Simulation summary

SnGe2SeTe2 (P3m1) / DFT-LDA / cell volume V: 156.0 Å³ / number of atoms in the cell: 6 / volume per atom: 26.01 Å³
ZnTi2Si (Pmmm) / DFT (PBEsol) / volume of the conventional unit cell (4 atoms): 57.61 Å³
TaHf2Ge2 (P4/mbm) / SevenNet-0 (machine-learned potential) / conventional cell volume: 181.0 Å³ / number of formula units Z: 2
LiFeTcO4 (Imma) / HSE06 hybrid DFT / conventional cell volume (28 atoms): 297.4 Å³
Ni10PtPdFe4 (P2/m) / DFT (PBEsol) / cell volume V: 180.1 Å³ / number of formula units Z: 1 / volume per atom: 11.25 Å³
Ca4Ba3Ge13 (P21/m) / r2SCAN meta-GGA / cell volume: 1018 Å³ / number of formula units Z: 2
BiAuSr (F-43m) / MACE-MPA-0 (machine-learned potential) / conventional cell volume: 373.2 Å³ / number of formula units Z: 4
ZnIr3Ti2 (P4/mmm) / r2SCAN meta-GGA / volume of the conventional unit cell (Z = 1): 86.88 Å³